Cu2MnCr2WSr3 [No. 164] by r2SCAN => energy above competing phases 98 meV/atom, cohesive energy 3.43 eV/atom, states at Fermi level 0.44 per eV per atom
NaLi2Al3N12 [No. 31] by r2SCAN+rVV10 => energy above competing phases 106 meV/atom
silver ruthenium tantalum oxide (AgRuTaO5) [No. 14] by r2SCAN => energy above competing phases 47 meV/atom, states at Fermi level 0.08 per eV per atom
indium tin antimonide (InSn3Sb) [No. 12] by r2SCAN+rVV10 => energy above competing phases 59 meV/atom, states at Fermi level 0.01 per eV per atom
AuScTe3 [P1] by r2SCAN+rVV10 => energy above competing phases 41 meV/atom, cohesive energy 3.83 eV/atom, states at Fermi level 0.24 per eV per atom
BaMgIr intermetallic [No. 129] by r2SCAN+rVV10 (remark: with spin-orbit coupling) => energy above competing phases 77 meV/atom
Rb3Pd9Ge4Si2 [Imma] by r2SCAN => energy above competing phases 45 meV/atom, states at Fermi level 0.20 per eV per atom
B28C3 [No. 1] by r2SCAN => energy above competing phases 23 meV/atom, cohesive energy 6.38 eV/atom
GaMn2Po [No. 139] by r2SCAN => energy above competing phases 70 meV/atom, states at Fermi level 0.49 per eV per atom
zinc beryllium oxide (ZnBe2O3) [No. 44] by r2SCAN => energy above competing phases 58 meV/atom